{"formula": "SnSi₃O₈", "sg": "Immm, No. 71", "xc": "LDA", "formation enthalpy [eV per atom]": -2.74}
{"formula": "KGaSbH", "sg": "P3m1, No. 156", "xc": "HSE06", "formation enthalpy [eV per atom]": -0.39}